First-principles data

r2SCAN+rVV10 predicts that HfO2-TiO2-La2O3-BaO glass (molar ratio 53.3:24.4:11.1:11.1) (remark: a learned potential made the glass) has a density of 7.02 g cm⁻³.
r2SCAN+rVV10 predicts that tetragonal sodium zinc gallium selenide NaZn2GaSe4 in I-42m has an energy separation between the two highest valence bands of 0.05 eV.
r2SCAN+rVV10 with HSE06 band edges predicts that Se vacancy in BiAl2Se4 in P4/nnc has an unpaired-electron count n_unp at a net charge of +2 of 0.00, an unpaired-electron count n_unp at a net charge of 0 of 0.00, an unpaired-electron count n_unp at a net charge of -2 of 0.00 and an unpaired-electron count n_unp at a net charge of -3 of 1.
PET-MAD-S 1.6+D3(BJ) (machine-learned potential) predicts that rhombohedral magnesium mercury telluride MgHg6Te7 in R3m has a volume per atom of 35 A^3/atom.
optB88-vdW predicts that CsRbInBr5 in Pmmm has a volume per atom of 40 A^3/atom.
r²SCAN gives LiNb2O4 in Pnnm a B of 86.6 GPa.
r²SCAN predicts that monoclinic intermetallic La3Mg7Pd4 in C2/m has a Fermi-level density of states of 0.60 per eV per atom.
PET-OMat-S (machine-learned potential) predicts that orthorhombic tin silicide SnSi3 in Pmmn (biaxially strained by -0.75% in the (010) plane) has a volume per atom of 24 A^3/atom.
r²SCAN gives V3MoRh4 in Pmma a B of 235 GPa.
r²SCAN predicts that triclinic Al11O15N in P1 has a temperature derivative of the valence band maximum energy at 300 K without thermal expansion of 0.38 meV/K, a VBM ZPR (fixed lattice) of 589 meV and a valence band edge shift at 300 K (fixed lattice) of 638 meV.
SG4 predicts that tetragonal intermetallic Sc2ZnAl in P4/mmm (biaxially strained by +2% in the (110) plane) has a DOS within ~0.2 eV of E_F of 0.649 states/eV per atom, a mean Fermi speed of 3.500 10⁵ m/s, a strain-induced change in total energy of 8.184 meV/atom and a mean in-plane stress σ_∥ (positive = tensile) of 3.517 GPa.
r2SCAN+U gives tetragonal strontium europium manganese oxide SrEuMnO4 in I4mm a R(450 nm) of 12 %, a R(550 nm) of 11 %, a R(633 nm) of 15 % and a R(650 nm) of 16 %.
dielectric-dependent PBE0 predicts that a-Zr0.6Al0.4O1.8 in contact with GaN (remark: a learned potential made the glass) has a theoretical gate dielectric bandgap of 6.080 eV.
DFT-LDA predicts that Ga-site Pb (PbGa) in tetragonal gallium aluminum nitride GaAl4N5 in I4/m (1 in every 4 substituted) (remark: doubtful) has a net spin magnetisation per cell of 0.470 μ_B and a largest local magnetic moment (spin contribution) of 0.118 μ_B.
r²SCAN gives ScNbFe4 in F-43m a volume-normalized absorption cross section of a small nanosphere in water (400–700 nm) of 12 μm²/μm³ and a volume-normalized absorption cross section of a small nanosphere in water (700–1350 nm) of 3.5 μm²/μm³.
r²SCAN predicts that trigonal ScCrTeO6 in P-31c has a formation energy from the elements of -2.3 eV/atom.